| Compound | Symmetry | Functional | Remark | Total spin moment [μB per formula unit] |
|---|---|---|---|---|
| AgCoScF₆ | #163 | r2SCAN+U | - | 3.00 |
| YSc(PO₄)₂ | #119 | r²SCAN | - | 0.00 |
| Y₄CdGa₃ | #44 | r²SCAN | - | 0.98 |
| Ca₂LuF₇ | #39 | r²SCAN | - | 0.00 |
| Mn₃PtCu₂Sb₃ | #156 | GGA-PBEsol | another spin order may be lower | 12.84 |
| Ruddlesden–Popper Cs₂SnI₂Cl₂ | #139 | r2SCAN+rVV10 | - | 0.00 |
| Fe₃B₂O₆ | #58 | r²SCAN | - | 0.00 |
| Mo₂N | #141 | r2SCAN0 | - | 0.00 |